Crystal  Space group  System  Theory  Remark  Result
AgCN  R3m, rhombohedral  -  r2SCAN+rVV10  -  theoretical direct band gap 3.60 eV
Sb3Te (112)  Cmcm, orthorhombic  -  r2SCAN+rVV10  -  work function Φ 4.42 eV
ZnPtF6  R-3, rhombohedral  substitutional dysprosium on the platinum site  r2SCAN with HSE06 band edges  further charges may be stable  zero-phonon line for electron capture in charge state 0 2.92 eV; reorganization energy for electron capture by the q = 0 defect 0.83 eV; average phonon energy ⟨ħω⟩ for electron trapping at a defect of charge 0 62 meV; lower limit on the Huang–Rhys factor for electron capture by a center of charge 0 13.4; classical electron capture barrier ΔEb (initial charge 0) 1.30 eV; PL band maximum ħω_max for radiative capture of a CBM electron in charge state 0 2.08 eV
TcBr4  Pbca  -  r2SCAN+rVV10  -  total magnetic moment per atom 0.00 μB per atom
double perovskite Sr2CaMoO6  -  substitutional lithium on the strontium site  r2SCAN with HSE06 band edges  -  zero-phonon line for electron capture in charge state 0 2.49 eV; reorganization energy for electron capture by the q = 0 defect 1.42 eV; average phonon energy ⟨ħω⟩ for electron trapping at a defect of charge 0 53 meV; lower limit on the Huang–Rhys factor for electron capture by a center of charge 0 26.6; classical electron capture barrier ΔEb (initial charge 0) 0.20 eV; PL band maximum ħω_max for radiative capture of a CBM electron in charge state 0 1.08 eV
YbGa6  P4/nbm, tetragonal  -  r2SCAN meta-GGA  -  per-atom electron population of the occupied Yb(5d) states 1.8; normalized first moment of the occupied Yb 5d projected density of states about EF -3.85 eV; per-atom electron population of the occupied Yb(4f) states 13.8; normalized first moment of the occupied Yb 4f projected density of states about EF -0.37 eV; per-atom electron population of the occupied Ga(4s) states 1.0; normalized first moment of the occupied Ga 4s projected density of states about EF -6.69 eV
Ni3Pt13  Amm2, orthorhombic  -  r2SCAN+SOC  -  magnetic polarization J (spin only) 0.34 T
ZrCuAgIn  F-43m, cubic  -  r2SCAN meta-GGA  -  free-carrier plasma energy without interband screening 5.00 eV; lowest-energy plasmon 13.03 eV; interband absorption onset energy 0.46 eV; absorptance averaged over the solar spectrum in the opaque limit 51 %; VLT (10 nm film) 34 %; interband ε2 averaged over 800–2500 nm 11